Task: estimate the DFT-r2SCAN result for In₂Si (C2/m).
Answer: total magnetic moment per formula unit 0.00 μB

Task: estimate the DFT-r2SCAN result for Ta₁₆C₈SbAs₇ (P6̄m2).
Answer: total magnetic moment per formula unit 0.00 μB

Q: What does r2SCAN+U give for TiAlCdGdO₆ (Pc) (remark: the magnetic order is undecided)?
A: The total magnetic moment per formula unit is 7.0 μB.

Q: What does r2SCAN+rVV10 give for SiTeS (I212121)?
A: The total magnetic moment per formula unit is 0.00 μB.

Q: What does DFT (LDA) give for pentaniobium trisilicide (Nb₅Si₃) (I4/mcm)?
A: The total magnetic moment per formula unit is 0.00 μB.

Task: estimate the r2SCAN+U result for WO3 (C2/m).
Answer: total magnetic moment per formula unit 0.00 μB

Task: estimate the DFT-r2SCAN result for barium amide (Ba(NH₂)₂) (I4₁/amd).
Answer: total magnetic moment per formula unit 0.00 μB

Task: estimate the DFT-r2SCAN result for Pd₆TaHf (P6₃/mmc).
Answer: total magnetic moment per formula unit 0.00 μB